First-principles data

Compound  Space group  Method  Result
monoclinic LiBaUN3  P2_1/m, #11  r2SCAN meta-GGA  average Bader charge of Li 0.85 e; average Bader charge of Ba 1.44 e; average Bader charge of U 2.46 e; average Bader charge of N -1.58 e
tetragonal HfZrCu2  P4/mmm, #123  r2SCAN meta-GGA  average Bader charge of Hf 1.32 e; average Bader charge of Zr 1.21 e; average Bader charge of Cu -1.27 e
hexagonal RbNiI3  P6_3/mmc, #194  r2SCAN+U+rVV10  average Bader charge of Rb 0.86 e; average Bader charge of Ni 0.81 e; average Bader charge of I -0.56 e
La4Pd12As  Im-3m  r2SCAN meta-GGA  average Bader charge of La 1.55 e; average Bader charge of Pd -0.50 e; average Bader charge of As -0.24 e
Sr5Ga2Sn  I4/mcm  r2SCAN meta-GGA  average Bader charge of Sr 1.24 e; average Bader charge of Ga -1.74 e; average Bader charge of Sn -2.71 e
CaPbMnBr6  P-31c  r2SCAN+U+rVV10  average Bader charge of Ca 1.56 e; average Bader charge of Pb 1.25 e; average Bader charge of Mn 1.37 e; average Bader charge of Br -0.70 e
TlAgMnCl5  P-1  r2SCAN+U+rVV10  average Bader charge of Tl 0.80 e; average Bader charge of Ag 0.80 e; average Bader charge of Mn 1.48 e; average Bader charge of Cl -0.62 e
triclinic C14H13N3O4S  P-1, #2  r2SCAN+rVV10  average Bader charge of C 0.04 e; average Bader charge of H 0.11 e; average Bader charge of O -0.94 e; average Bader charge of N -0.46 e; average Bader charge of S 3.16 e